1. Ag3Bi3SnSe8 (space group R-3m), n-type carriers: HSE06 + SOC Seebeck coefficient (1e+18 cm⁻³ doping, 600 K) -199 uV/K, Seebeck coefficient (1e+19 cm⁻³ doping, 600 K) -353 uV/K, Seebeck coefficient (1e+20 cm⁻³ doping, 600 K) -191 uV/K, Seebeck coefficient (1e+21 cm⁻³ doping, 600 K) -53 uV/K
2. Li2MgBr4 (space group Cmmm), Cu-for-Mg substitution: HSE (1+/0) level relative to the valence band maximum 0.57 eV, (1+/0) level's depth below the conduction band minimum 5.23 eV, (0/1-) level relative to the valence band maximum 2.35 eV, (0/1-) level's depth below the conduction band minimum 3.45 eV, (1-/3-) level relative to the valence band maximum 5.60 eV, (1-/3-) level's depth below the conduction band minimum 0.21 eV
3. Sr2Pd2Si (space group C2/c): r²SCAN calculated electronic band gap 0.00 eV
4. Sb4O2S3 (space group P-1): r²SCAN+rVV10 nearest-neighbour Sb–O distance 1.98 Å, nearest-neighbour Sb–S distance 2.46 Å
5. SrSnN2 (space group I-42d): HSE calculated electronic band gap 2.18 eV
6. BaCu2GeSeS3 (space group P1): r²SCAN (remark: without LO-TO splitting) highest-frequency Γ mode without LO–TO splitting 378 cm-1
7. rutile NbO2 (space group P42/mnm), at 2.5 GPa: HSE lowest zone-center optical phonon frequency (negative if imaginary) 65.10 cm-1
8. LiAlGeSi6As2 (space group P2_1/m): r²SCAN ρ_calc 3.11 g/cm^3, decomposition energy ΔEd (compound minus competing phases) 39 meV/atom, cohesive energy 4.09 eV per atom
9. InSbO4 (space group Cmmm): r²SCAN energy above the hull (EAH) 24 meV/atom, cohesive energy 4.42 eV per atom, ρ_calc 6.76 g/cm^3, formation energy E_f calculated with spin–orbit coupling (SOC) -1.691 eV per atom [measured: InSbO4 (tetragonal, P42/mnm): density 6.89 g/cm³ (calculated from lattice parameters)]
10. calcium sulfide (CaS) (space group P6_3/mmc): r²SCAN ρ_calc 2.57 g/cm^3, cohesive energy 4.82 eV per atom [measured: CaS (oldhamite, cubic, Fm-3m): density 2.58 g/cm³; CaS (rock salt, Fm-3m): cohesive energy 219.1 kcal/mol]
11. zinc orthotellurate (Zn3TeO6) (space group R3): r²SCAN density of states effective mass for electrons 0.26 m0, 300 K effective density of conduction-band states NC 3.4e+18 per cm³, energy difference between the first and second conduction bands 4.31 eV, hole eff. mass 3.5 m0, hole density-of-states effective mass 6.6 m0, valence-band effective DOS at room temperature 4.3e+20 per cm³
12. SrGeV2O8 (space group C2/c): r²SCAN Pugh's ratio B/G 1.84, speed of longitudinal sound waves 5.64 km s⁻¹, transverse sound velocity 3.16 km s⁻¹, average sound velocity 3.52 km s⁻¹, TD 438 K, minimum lattice thermal conductivity 1.2 W/m-K